Simulation summary

* As₂Ga₃P (space group Cm): PET-OMAD-S (machine-learned potential) conventional cell volume (24 atoms) 523.0 Å³
* Al₃CN₂Ti₆ (space group C2/m): HSE06 hybrid DFT conventional cell volume (Z = 2) 317.4 Å³, volume per atom 13.22 Å³